{"compound": "intermetallic V2FeIr", "space_group": "No. 123", "method": "DFT (r2SCAN)", "conventional cell volume [Å³]": 105.0, "number of formula units Z": 2, "volume per atom [Å³]": 13.13}
{"compound": "manganese rhodium cobalt germanide (MnRhCoGe)", "space_group": "No. 216", "method": "DFT (LDA)", "unit cell volume [Å³]": 195.3, "number of formula units Z": 4}
{"compound": "magnesium titanium oxide (Mg3Ti2O7)", "space_group": "No. 36", "method": "rigid-ion Morse (force field)", "volume of the conventional unit cell (48 atoms) [Å³]": 492.9}
{"compound": "cadmium mercury zinc telluride (Cd2HgZnTe4)", "space_group": "No. 156", "method": "Stillinger-Weber (force field)", "cell volume (8 atoms) [Å³]": 258.9}
{"compound": "ZnW2Cu12", "space_group": "C2/m", "method": "PET-OMat-S (machine-learned potential)", "unit-cell volume (Z = 2) [Å³]": 383.8}
{"compound": "Sb8Se5STe6", "space_group": "Cm", "method": "rev-vdW-DF2", "unit cell volume [Å³]": 1180, "number of atoms in the cell": 40}
{"compound": "IrIn6", "space_group": "P4/mmm", "method": "DFT (r2SCAN)", "cell volume V [Å³]": 168.3, "number of atoms in the cell": 7, "volume per atom [Å³]": 24.05}
{"compound": "Hg3Te2Cl2", "space_group": "No. 199", "method": "DFT-PBEsol", "unit cell volume (28 atoms) [Å³]": 812.5}